[HSE] C in Fd-3m, As on C's site next to O on C's site: net spin moment (charge +2) = 1 μB, net spin moment (charge +1) = 0 μB
[HSE] hexagonal La2O3 in P-3m1, No. 164, vacancy-N pair (Vac_O–N_O) (remark: the host may rearrange around N_O–v_O(+8); N_O–v_O(+8) may not be converged; a level of N_O–v_O may be missing): net spin moment (charge +8) = 1 μB
[HSE] zinc-blende BN, H-C pair (H_i–C_N): net spin moment (charge 0) = 0 μB, net spin moment (charge -2) = 0 μB
[HSE] InGaZnO4 in P2/m, No. 10, vacancy-N pair (Vac_Zn–N_O), compositionally ordered alloy (remark: the host may rearrange around N_O–v_Zn(+5); N_O–v_Zn(+5) may not be converged; N_O–v_Zn can rearrange into a lower defect): net spin moment (charge +5) = 0 μB
[HSE] cubic Y2O3 in Ia-3, Ca on Y's site next to interstitial H: net spin moment (charge +1) = 1 μB, net spin moment (charge 0) = 0 μB, net spin moment (charge -2) = 0 μB
[HSE] zinc-blende ZnS, Na-Al pair (Na_Zn–Al_Zn): net spin moment (charge 0) = 0 μB
[HSE] zinc-blende GaAs in F-43m, As on Ga's site next to C on As's site: net spin moment (charge +1) = 0 μB, net spin moment (charge 0) = 1 μB, net spin moment (charge -1) = 0 μB
[HSE] 2H-WSe2 in P63/mmc, O on Se's site next to O on Se's site: net spin moment (charge 0) = 0 μB
[HSE] beta-Si3N4, Al-Al pair (Al_Si–Al_Si): net spin moment (charge 0) = 0 μB, net spin moment (charge -1) = 1 μB, net spin moment (charge -2) = 0 μB